Computed values

## FeO$_{24}$P$_{6}$Sb$_{3}$ (space group R3)
r²SCAN+U results
remark: the magnetic order is undecided
net moment: 5.00 μB per formula unit

## PtSe (space group P4$_{2}$/m)
r²SCAN+rVV10 results
net moment: 0.00 μB per formula unit

## antiperovskite AgMn$_{3}$N (space group Pm$\bar{3}$m)
HSE06 results
remark: not the ground state
net moment: 11.25 μB per formula unit

## CaMgSi (space group Pnma)
PBEsol results
net moment: 0.00 μB per formula unit